Simulation summary

Within MACE-MPA-0 (machine-learned potential), tetragonal ZrTiMo [I4mm, No. 107] is found to have a conventional cell volume (6 atoms) of 111.7 Å³ and a volume per atom of 18.62 Å³.